orthorhombic BeMg2Te3 in Cmc21
functional: TASK
remark: doubtful
optical constant n at 193 nm: 2.905